- CaAg2GeSi (space group I4mm): PBEsol unit-cell volume 191.5 Å³, number of atoms in the cell 10, volume per atom 19.15 Å³
- SrO (space group P6_3/mmc): PBEsol cell volume V (Z = 2) 79.97 Å³
- WMoO6 (space group R3m): r2SCAN unit cell volume (hexagonal axes) 337.9 Å³, number of atoms in the cell 24
- orthorhombic BeSiN2: r2SCAN volume of the unit cell (16 atoms) 133.4 Å³, volume per atom 8.340 Å³